Crystal; Symmetry; System; Functional; Result
TiAl6; C2/m; (100) surface, 4.7 Å film; PBEsol+DMFT; Sommerfeld constant 13.321 mJ/(mol K²)
Ca₂IrO₄; Cmmm; -; r²SCAN; "convex hull distance ΔE_hull 37 meV per atom; cohesive energy per atom 5.49 eV atom⁻¹; D(EF) 0.12 per eV per atom; unrenormalised electronic heat capacity coefficient 2.03 mJ/(mol K²); D_calc 5.58 g/cc; E_form (SOC) -2.267 eV atom⁻¹"
Sr₃Hg₂Sb₄; C2/m; -; r²SCAN+rVV10; "convex hull distance ΔE_hull 0.0 meV per atom; cohesive energy per atom 2.88 eV atom⁻¹; D(EF) 0.13 per eV per atom; unrenormalised electronic heat capacity coefficient 2.79 mJ/(mol K²); D_calc 6.87 g/cc; E_form (SOC) -0.840 eV atom⁻¹"
ZnIn₂GeN₄; I-4; -; r²SCAN+rVV10, quasi-harmonic to first order, at constant pressure, with the electrons' part, if any; CP (r²SCAN, T = 300 K) 148.8 J/(mol K)
Hf₂S; P-3m1; -; GGA-PBEsol; "frequency of the lowest Γ-point optical mode (negative values denote imaginary frequencies) 103.6 1/cm; isotropically averaged linear thermal expansion coefficient (TEC) at 300 K 6.624 ppm/K; linear thermal expansion coefficient perpendicular to the c axis at 300 K 4.113 ppm/K; linear expansion coefficient α∥c at 300 K 11.65 ppm/K; Grüneisen parameter at 300 K 1.423; heat capacity at constant pressure (300 K) 69.99 J/(mol K)"
Sr₂Pd₃InGe₄; P-4m2; -; r²SCAN; "convex hull distance ΔE_hull 34 meV per atom; cohesive energy per atom 4.02 eV atom⁻¹; D(EF) 0.43 per eV per atom; unrenormalised electronic heat capacity coefficient 10.2 mJ/(mol K²); D_calc 7.22 g/cc"
CdC₄N₂H₄Cl₂; C2/m; -; r²SCAN+rVV10; "CV,m at 50 K 47 J/(mol K); CV,m at 100 K 91 J/(mol K); CV,m at 200 K 129 J/(mol K); CV,m at 298 K 157 J/(mol K); CV,m at 600 K 225 J/(mol K); CV,m at 1000 K 268 J/(mol K)"
AuInSn; F-43m; -; r²SCAN; "isotropically averaged linear thermal expansion coefficient (TEC) at 300 K 16.47 ppm/K; Grüneisen parameter at 300 K 2.149; heat capacity at constant pressure (300 K) 76.44 J/(mol K); S(298.15 K) 144.09 J/(mol K)"